crystal  symmetry  case  functional  result
Co1 Sc2 Sn2  I41/amd  -  r²SCAN+SOC  spin contribution to the magnetization 0.11 T
C1 Ir1 Ru2 Sc1  P4/mmm  -  DFT-r2SCAN  Ru NQCC (absolute value) 46.0 MHz; highest zero-field quadrupole resonance frequency of the Ru nuclei 13.0 MHz; asymmetry parameter η of the C EFG tensor 0.00
K3 Mn1 O9 Re2  P-3m1  -  r²SCAN+U  number of 2p electrons per oxygen atom in filled states 4.9; EF-referenced center of mass of the occupied O 2p partial DOS -4.51 eV
D022 NbAl3  I4/mmm  -  OFR2  E_form -0.45 eV/atom
Ni1 P1 S4  P-1  -  r²SCAN+rVV10  calculated minimum direct band gap 0.47 eV
Au2 Ba1 S3 Se1 Si1  P1  -  DFT-r2SCAN  powder SHG coefficient 7.54 pm/V; max. d_SHG (all polarizations parallel) 12.2 pm/V; Miller coefficient 0.055 pm/V
PtO2 bilayer  -  -  r²SCAN+rVV10  separation energy per unit area 0.422 J/m^2; interlayer sliding stiffness 48.3 GPa/nm; spacing between the closest atomic planes of the two layers 2.28 Å
chalcopyrite Ga2AsP  -  P-site O  r²SCAN with HSE06 band edges  ε(+1/0) − Ev 1.07 eV; donor ionization energy (+1/0) 0.98 eV; acceptor ionization energy (0/-1) 1.43 eV; Ec − ε(0/-1) 0.62 eV